First-principles data

With PET-OMat-S (machine-learned potential), we obtain for IrIn4 (Im-3m) a volume of the conventional unit cell of 250.7 Å³, a number of formula units Z of 2 and a volume per atom of 25.07 Å³.